Simulation summary

We ran r²SCAN on Li2BeSiS4 [I-4] and found that its total magnetic moment per formula unit is 0.00 μB.

When Tb3CuSnSe7 [P63] is calculated with r²SCAN (remark: 4f moments left out), the total magnetic moment per formula unit is 0.00 μB.

When intermetallic Au3Pb2 [P-3m1] is calculated with r2SCAN+rVV10, the total magnetic moment per formula unit is 0.00 μB.

When L12 PbPt3 is calculated with r²SCAN, the total magnetic moment per formula unit is 0.00 μB.